First-principles data

Within r2SCAN+U, trigonal NiPtF₆ (space group P3̄1c, trigonal) is found to have a magnetisation μ_0M of 0.25 T. Experimentally, NiPtF6 (LiSbF6 type, R-3) has a saturation moment per atom of 0.136 μB (4.2 K, magnetization vs 1/H). cubic Cs₂NaVBr₆ (space group Fm3̄m, cubic) was studied in r2SCAN+U+rVV10, where its magnetisation μ_0M equals 0.073 T.